First-principles data

| compound | space group | functional | result |
|---|---|---|---|
| La2Ni2Pt5In | P4/mbm, no. 127 | r²SCAN | states at Fermi level with spin-orbit coupling 0.73 per eV per atom |
| ordered AuTe0.5Se0.5 | Cm, no. 8 | r2SCAN+rVV10 | states at Fermi level with spin-orbit coupling 0.16 per eV per atom |
| UPu3P4 | Pm-3m, no. 221 | r²SCAN | states at Fermi level with spin-orbit coupling 1.01 per eV per atom |
| Sc3Pt2Si3 | Cmcm, no. 63 | r²SCAN | states at Fermi level with spin-orbit coupling 0.32 per eV per atom; cohesive energy with spin-orbit coupling 5.69 eV/atom |
| PtIn7GeO8 | F-43m, no. 216 | r²SCAN | states at Fermi level with spin-orbit coupling 0.19 per eV per atom |
| Nb5Sn | Cmmm, no. 65 | r²SCAN | states at Fermi level with spin-orbit coupling 0.83 per eV per atom |
| Rh2CuTe | I4/mmm, no. 139 | r²SCAN | states at Fermi level with spin-orbit coupling 0.41 per eV per atom |
| Pd7Au | Fm-3m, no. 225 | r²SCAN | states at Fermi level with spin-orbit coupling 1.37 per eV per atom |
| PtAu14Zn | Amm2 | r²SCAN | states at Fermi level with spin-orbit coupling 0.22 per eV per atom |
| Pd2PtP | Pnma | r²SCAN | states at Fermi level with spin-orbit coupling 0.36 per eV per atom |
| RhPt6Ge | Fmmm, no. 69 | r²SCAN | states at Fermi level with spin-orbit coupling 1.12 per eV per atom |
| ScHfZr6 | Amm2, no. 38 | r²SCAN | states at Fermi level with spin-orbit coupling 0.65 per eV per atom; cohesive energy with spin-orbit coupling 5.45 eV/atom |